* Lu$_{3}$AlO$_{6}$ (space group P2$_{1}$/c): PBE magnetic moment 0.0 μ_B/atom
* KBa$_{7}$ (space group Im-3m): PBEsol mean linear thermal expansion coefficient at 300 K (full QHA, PBEsol) 22.5 ppm/K, PBEsol percentage of the other modes' thermal expansion cancelled at 300 K by phonons that stiffen on expansion 0.0 %
* HfTiB2 (space group P4/mmm): PBEsol intrinsic resistivity at 300 K 10 μΩ-cm
* wurtzite aluminium nitride, +2% (0001) biaxial strain: GLLB-SC electron effective mass m* 0.31 m_e